Simulation summary

Calculations on Li₂TaNbS₆ (space group R3, rhombohedral) with GGA-PBE yield a volume of the conventional unit cell (hexagonal axes) of 585.5 Å³, a number of formula units Z of 3 and a volume per atom of 19.52 Å³.
With r²SCAN, we obtain for 4H-SiC (space group P6₃mc, hexagonal) a volume of the conventional unit cell of 82.65 Å³, a number of atoms in the cell of 8 and a volume per atom of 10.33 Å³.
Calculations on Ge (space group Ia-3) with LAK yield a volume of the conventional unit cell (16 atoms) of 361.0 Å³ and a volume per atom of 22.56 Å³.
With MS0, we obtain for BaPtSe₆ (space group P-1, triclinic) a volume of the conventional unit cell (Z = 1) of 276.8 Å³.
Calculations on K₆Zn₃O (space group C2/m, monoclinic) with HSE yield a volume of the conventional unit cell (Z = 2) of 754.7 Å³.
With r²SCAN+rVV10, we obtain for C18H14ClNO2 (space group P21) a volume of the conventional unit cell of 721.4 Å³ and a number of atoms in the cell of 72.
With PET-OMAD-S (machine-learned potential), we obtain for KBr₃ (space group P-1, triclinic) a volume of the conventional unit cell of 294.7 Å³ and a number of formula units Z of 2.
With r²SCAN, we obtain for LuRuSn (space group P4/nmm, tetragonal) a volume of the conventional unit cell of 130.8 Å³ and a number of atoms in the cell of 6.
Calculations on Cd₄Mn₆TeS₃Se₆ (space group Pm, monoclinic) with MACE-MPA-0 (machine-learned potential) yield a volume of the conventional unit cell (20 atoms) of 546.0 Å³.
Calculations on Cs₂HgF₄ (space group I4/mmm, tetragonal) with HSE yield a volume of the conventional unit cell (14 atoms) of 320.3 Å³ and a volume per atom of 22.88 Å³.
With MACE-MPA-0+D3(BJ) (machine-learned potential), we obtain for BeCu₂I₄ (space group I-42m, tetragonal) a volume of the conventional unit cell (14 atoms) of 395.4 Å³.
Calculations on In₅GaNAs₅ (space group Cm, monoclinic) with r²SCAN yield a volume of the conventional unit cell (24 atoms) of 600.7 Å³.